Compound  Symmetry  Functional  Ca 3d partial density of states at the Fermi level per eV per Ca atom  Y 4d partial density of states at the Fermi level per eV per Y atom
CaYMg2  Fm-3m  r2SCAN  0.59  1.44